Calculated properties

PSI in P212121 was studied in r2SCAN+rVV10, where its formation energy equals -0.14 eV atom⁻¹.
Within HSE06+D3(BJ), NbMoS4 in R3m (1 + 1 superlattice) is found to have a formation energy of -1.15 eV atom⁻¹.
monoclinic K$_3$LiV$_2$F$_9$ in C2/m was studied in r2SCAN+U, where its formation energy equals -3.16 eV atom⁻¹.
Within r2SCAN meta-GGA, YSc5Fe10Be2 in Imm2 is found to have a formation energy of -0.09 eV atom⁻¹.
rhombohedral Rb$_2$Au$_6$SnPb in R3m was studied in PET-OMat-S (machine-learned potential), where its formation energy equals -0.20 eV atom⁻¹.
Within r2SCAN meta-GGA, Pd2TaGa in P4/mmm is found to have a formation energy of -0.43 eV atom⁻¹.
Within optPBE-vdW, tetragonal U$_2$Ta in I4/mmm is found to have a formation energy of 0.17 eV atom⁻¹.
trigonal PdVSe$_4$ in P-3m1 was studied in DFT (PBEsol), where its formation energy equals -0.46 eV atom⁻¹.
orthorhombic La$_3$SiSb in Pnma was studied in r2SCAN+rVV10, where its formation energy equals -0.97 eV atom⁻¹.
Within rVV10, monoclinic TiSTe in P2/m is found to have a formation energy of -1.04 eV atom⁻¹.
Within r2SCAN meta-GGA, monoclinic antimony sesquioxide (Sb$_2$O$_3$) in P2$_1$/c is found to have a formation energy of -1.39 eV atom⁻¹. In the lab, Sb2O3 (cubic, Fd-3m) shows a formation enthalpy of -708.8 kJ/mol, or -1.469 eV/atom (298 K).
orthorhombic La$_3$Mg$_2$Zn$_9$ in Immm was studied in r2SCAN meta-GGA, where its formation energy equals -0.34 eV atom⁻¹.
Sr4As2Te in Fd-3m was studied in r2SCAN+rVV10, where its formation energy equals -1.45 eV atom⁻¹.
tetragonal Cu$_{13}$Al$_3$ in P4/mmm was studied in r2SCAN meta-GGA, where its formation energy equals -0.14 eV atom⁻¹.
Within SevenNet-l3i5 (machine-learned potential), Co2In3 in P-3m1 is found to have a formation energy of 0.02 eV atom⁻¹.
orthorhombic Ti$_6$Co$_2$Ni in Fmmm was studied in r2SCAN meta-GGA, where its formation energy equals -0.26 eV atom⁻¹.